First-principles data

| Compound | Space group | Theory | Result |
|---|---|---|---|
| Tl2Hg2PdCl8 | C2/m | r2SCAN+rVV10 | elastic stiffness C46 1.1 GPa |
| Pt$_{7}$Zn$_{12}$ | Pbam, #55 | r²SCAN | elastic stiffness C11 226 GPa; elastic stiffness C12 128 GPa; elastic stiffness C13 104 GPa; elastic stiffness C22 227 GPa; elastic stiffness C23 96.5 GPa; elastic stiffness C33 350 GPa |
| Bi3O4F | P2/c | r²SCAN | elastic stiffness C11 58.7 GPa; elastic stiffness C12 27.4 GPa; elastic stiffness C13 27.6 GPa; elastic stiffness C22 46.2 GPa; elastic stiffness C23 5.6 GPa; elastic stiffness C33 90.5 GPa |
| V$_{2}$W$_{5}$ | C2/m, #12 | r²SCAN | elastic stiffness C44 104 GPa; elastic stiffness C55 116 GPa; elastic stiffness C66 104 GPa; elastic stiffness C15 -23.9 GPa; elastic stiffness C25 -1.2 GPa; elastic stiffness C35 22.4 GPa |
| GaO$_{6}$SbZr | P4$_{2}$nm, #102 | r²SCAN | elastic stiffness C11 270 GPa; elastic stiffness C12 174 GPa; elastic stiffness C13 152 GPa; elastic stiffness C33 430 GPa; elastic stiffness C44 99.6 GPa; elastic stiffness C66 196 GPa |
| tantalum(IV) sulfide (TaS$_{2}$) | R-3m, #166 | r2SCAN+rVV10 | elastic stiffness C11 179 GPa; elastic stiffness C12 38.9 GPa; elastic stiffness C13 10.5 GPa; elastic stiffness C33 47.5 GPa; elastic stiffness C44 8.8 GPa |
| AgCrF$_{6}$ | P-1, #2 | r2SCAN+U | elastic stiffness C44 20.3 GPa; elastic stiffness C55 36.0 GPa; elastic stiffness C66 18.5 GPa; elastic stiffness C14 12.2 GPa; elastic stiffness C15 -12.8 GPa; elastic stiffness C16 -0.4 GPa |
| Au$_{4}$Ba$_{3}$Mg$_{4}$ | Immm, #71 | r²SCAN | elastic stiffness C44 12.9 GPa; elastic stiffness C55 14.4 GPa; elastic stiffness C66 34.4 GPa |
| C$_{14}$H$_{12}$BrClOS | P1, #1 | r2SCAN+rVV10 | elastic stiffness C45 0.3 GPa; elastic stiffness C46 -1.1 GPa; elastic stiffness C56 -0.2 GPa |
| HgMo$_{6}$S$_{8}$ | R-3, #148 | r²SCAN | elastic stiffness C11 80.4 GPa; elastic stiffness C12 45.1 GPa; elastic stiffness C13 55.0 GPa; elastic stiffness C33 232 GPa; elastic stiffness C44 37.0 GPa; elastic stiffness C14 14.0 GPa |
| Ba$_{4}$GaSn$_{3}$ | Pmm2, #25 | r²SCAN | elastic stiffness C44 13.6 GPa; elastic stiffness C55 12.8 GPa; elastic stiffness C66 30.1 GPa |
| FeHf$_{2}$P | P2$_{1}$/m, #11 | r²SCAN | elastic stiffness C44 124 GPa; elastic stiffness C55 86.4 GPa; elastic stiffness C66 109 GPa; elastic stiffness C15 -13.9 GPa; elastic stiffness C25 11.9 GPa; elastic stiffness C35 -8.6 GPa |
| CuSn2TeS3 | R-3m | r2SCAN+rVV10 | elastic stiffness C11 123 GPa; elastic stiffness C12 46.7 GPa; elastic stiffness C13 26.7 GPa; elastic stiffness C33 49.3 GPa; elastic stiffness C44 11.1 GPa; elastic stiffness C14 -0.4 GPa |
| C$_{4}$H$_{4}$N$_{6}$S$_{4}$Zn | P2$_{1}$2$_{1}$2$_{1}$, #19 | r2SCAN+rVV10 | elastic stiffness C44 12.6 GPa; elastic stiffness C55 7.2 GPa; elastic stiffness C66 16.0 GPa |
| AlSb$_{4}$Sr$_{4}$ | P4$_{2}$/nmc, #137 | r2SCAN+rVV10 | elastic stiffness C11 58.7 GPa; elastic stiffness C12 37.6 GPa; elastic stiffness C13 19.9 GPa; elastic stiffness C33 69.1 GPa; elastic stiffness C44 13.4 GPa; elastic stiffness C66 30.6 GPa |
| Ag$_{2}$CdGeTe$_{4}$ | I-42m, #121 | r2SCAN+rVV10 | elastic stiffness C11 57.1 GPa; elastic stiffness C12 40.5 GPa; elastic stiffness C13 40.6 GPa; elastic stiffness C33 56.7 GPa; elastic stiffness C44 18.1 GPa; elastic stiffness C66 19.5 GPa |